Calculated properties

LDA predicts that Hf6CoGa2 [P-62m] (at 8 GPa) has a density of electronic states g(E) within roughly 0.2 eV on either side of the Fermi level of 1.013 states/eV per atom.